Computed values

crystal  space group  method  unit cell volume [Å³]  number of atoms in the cell
NiNb  Pm-3m, no. 221  DFT (LDA)  27.45  2